crystal  space group  method  result
cubic CdTe  F4̄3m  vdW-DF-cx  volume of the conventional unit cell (Z = 4) 278.5 Å³
FeTi₂  I4/mcm  r2SCAN  unit-cell volume (Z = 4) 185.6 Å³; volume per atom 15.47 Å³
ZnAuLi₃  C2/c  PET-OMat-S (machine-learned potential)  unit-cell volume (20 atoms) 306.1 Å³
Al₆HgZr₆C₉Sb₂  R3̄m  r2SCAN+rVV10  unit cell volume (hexagonal axes, Z = 3) 1058 Å³
Pb₄Mg₂Se₅Te  P3m1  PET-OMat-S (machine-learned potential)  volume of the unit cell 431.9 Å³; number of formula units Z 1; volume per atom 36.00 Å³
trigonal Te  P3121  PW91  unit cell volume (3 atoms) 103.7 Å³; volume per atom 34.55 Å³
In4Al3P4Sb3  R3m  PBEsol  unit cell volume (hexagonal axes, 42 atoms) 1130 Å³; volume per atom 26.91 Å³
Zn₁₇Sc₂  R3̄m  r2SCAN  unit cell volume (hexagonal axes) 848.7 Å³; number of atoms in the cell 57
Mg₂SnZn₂Se₅  I4mm  r2SCAN  unit cell volume (Z = 2) 428.3 Å³; volume per atom 21.42 Å³
orthorhombic AlGdO₃  -  r2SCAN  unit cell volume (Z = 4) 207.3 Å³
Co₂Zr  P6₃/mmc  r2SCAN  unit cell volume 167.8 Å³; number of formula units Z 4; volume per atom 13.98 Å³
VLuN₂  P6₃/mmc  PET-MAD-S 1.6 (machine-learned potential)  unit cell volume (Z = 2) 84.46 Å³; volume per atom 10.56 Å³
AlPd₂  Pnma  PBE  unit cell volume (Z = 4) 176.6 Å³
ZnCs₂Si₄  Fddd  r2SCAN  unit cell volume 1971 Å³; number of formula units Z 8; volume per atom 35.20 Å³
Al₃W  I4/mmm  PET-MAD-S 1.6 (machine-learned potential)  unit-cell volume 118.8 Å³; number of formula units Z 2
YAl4N5  P21  r2SCAN  unit cell volume 232.6 Å³; number of formula units Z 2